Computed values

Formula & Symmetry & Functional & Volume [Å^3/atom] \\
\hline
GeSiSe4 & Aea2 & r2SCAN+rVV10 & 27 \\
TiCrMnC & P4/nmm & DFT (r2SCAN) & 12 \\
Cu2SiSe3 & Imm2 & DFT-PBEsol & 20 \\
La₅IrIn₂ & Pbam & DFT (r2SCAN) & 32 \\
LaNiGa2Al4 & P4/mmm & DFT (r2SCAN) & 18 \\
Tl2OsBr4Cl2 & C2/m & r2SCAN+rVV10 & 28 \\
SrCaMg30O32 & P4/mmm & DFT (r2SCAN) & 10 \\
AuAgSn & F-43m & DFT (r2SCAN) & 22 \\
AlSn₄Sb₅ & R3m & r2SCAN+rVV10 & 38 \\
WAlSi & P3112 & DFT (r2SCAN) & 14 \\
Ti2Nb3S2 & I4/mmm & DFT (r2SCAN) & 17 \\
Pd₅CuCd₄ & P4/mmm & DFT-PBEsol & 16 \\
Au2Zn3 & I4/mmm & DFT (r2SCAN) & 15 \\
Rb₂PbAs₂O₇ & C2/c & DFT (r2SCAN) & 18 \\
FeCm₂SbO₇ & Imma & r2SCAN+U & 13 \\
BaV₂F₈ & C2/m & r2SCAN+U & 13 \\
Sr2AgAu4Sb3 & P-4m2 & DFT (r2SCAN) & 25 \\
MgNi₄O₅(O₂)₂ & P2/c & r2SCAN+U & 13 \\
Sr₂Ir₃ZnSb₄ & P4̄m2 & DFT (r2SCAN) & 23 \\
B1 strontium telluride & - & DFT (r2SCAN) & 38 \\